Computed values

Ir$_2$HfSi [Cmcm] / r2SCAN / number of electrons in occupied 5d states per Ir atom 8.0 / E$_F$-referenced center of mass of the occupied Ir 5d partial DOS -3.29 eV / number of electrons in occupied 5d states per Hf atom 3.1 / E$_F$-referenced center of mass of the occupied Hf 5d partial DOS -2.98 eV / number of electrons in occupied 3p states per Si atom 2.8 / E$_F$-referenced center of mass of the occupied Si 3p partial DOS -4.99 eV
Rb$_2$Pb(SeO$_3$)$_2$ [R-3m] / r2SCAN / number of electrons in occupied 4p states per Se atom 2.2 / selenium 4p band centre (filled states only, valence band top at zero) -5.01 eV / number of electrons in occupied 2p states per O atom 4.9 / oxygen 2p band centre (filled states only, valence band top at zero) -2.79 eV